Computed values

According to PBEsol, cadmium sulfide (CdS) in P6$_3$mc has a conventional cell volume (32 atoms) of 790.4 Å³.
At the LDA level, AgAuCuSn$_2$ in P3m1 shows a unit cell volume of 96.26 Å³ and a number of formula units Z of 1.
At the r2SCAN level, Ag$_2$CsF$_6$Ga in R$\bar{3}$ shows a unit cell volume (hexagonal axes, 30 atoms) of 510.0 Å³.
According to non-SCC DFTB (tight binding), silica (SiO$_2$) in Cc has a volume of the conventional unit cell of 343.4 Å³, a number of atoms in the cell of 24 and a volume per atom of 14.31 Å³.
According to HSE06, ordered Sc$_{0.875}$Ga$_{0.125}$N in P4/mmm has a volume of the conventional unit cell (16 atoms) of 177.6 Å³.
At the r2SCAN level, PtSiTb in Pnma shows a volume of the conventional unit cell (12 atoms) of 224.5 Å³.
According to r2SCAN, Ge$_7$HfO$_{16}$ in P2 has a volume of the conventional unit cell (24 atoms) of 375.6 Å³.
According to r2SCAN+rVV10, V3S5Se in Cm has a cell volume of 314.1 Å³, a number of atoms in the cell of 18 and a volume per atom of 17.45 Å³.
At the r2SCAN level, Ca2In2I5Cl in Amm2 shows a volume of the conventional unit cell of 765.2 Å³ and a number of formula units Z of 2.
According to r2SCAN+rVV10, AsHgLi in Pnma has a cell volume V (Z = 4) of 252.5 Å³.
At the PET-OMat-S (machine-learned potential) level, ordered Sn$_{0.25}$Ge$_{0.125}$Si$_{0.625}$ in Pmm2 shows a cell volume of 193.7 Å³ and a number of atoms in the cell of 8.
At the HSE06+D3(BJ) level, Hf$_2$SSe$_2$Te in P3m1 shows a unit-cell volume of 144.9 Å³, a number of formula units Z of 1 and a volume per atom of 24.15 Å³.
According to PBEsol, Al$_2$GaP$_3$ in P3m1 has a unit cell volume of 122.1 Å³ and a number of atoms in the cell of 6.
At the PBEsol level, Sb$_2$ZnZr in Amm2 shows a cell volume of 173.2 Å³ and a number of formula units Z of 2.
According to PBE, Cd$_2$GaInO$_5$ in P6$_3$/mmc has a volume of the conventional unit cell of 254.6 Å³ and a number of formula units Z of 2.
At the MEAM (force field) level, Al$_2$CoNi in P2$_1$ shows a volume of the conventional unit cell of 99.71 Å³ and a number of atoms in the cell of 8.